First-principles data

Calculations on amorphous Al61B16Zr14Ca9 oxide with r2SCAN with HSE06's shift (remark: a learned potential made the glass) yield a calculated optical band gap E_g from the Tauc plot of 5.714 eV and a refractive index (633 nm) of 1.739.
Calculations on amorphous Si72Al28 oxynitride with 37% N with r2SCAN with HSE06's shift (remark: a learned potential made the glass) yield a calculated optical band gap E_g from the Tauc plot of 5.369 eV and a refractive index (633 nm) of 1.735.
Calculations on amorphous silicon yttrium aluminum oxide (Si₀.₅₉Y₀.₂₄Al₀.₁₇O₁.₇₉₅) with r2SCAN with HSE06's shift (remark: a learned potential made the glass) yield a calculated optical band gap E_g from the Tauc plot of 6.51 eV and a refractive index (633 nm) of 1.635.
Calculations on amorphous S-Ge (35 at.% Ge, balance S) with r2SCAN with HSE06's shift (remark: a learned potential made the glass; this method failed a lab check: Tauc gap, between like materials) yield a calculated optical band gap E_g from the Tauc plot of 2.383 eV.